{"compound": "Au2B2Se3S", "space_group": "C2", "method": "r2SCAN", "largest electrons' part of the Pockels coefficient [pm/V]": 2.67}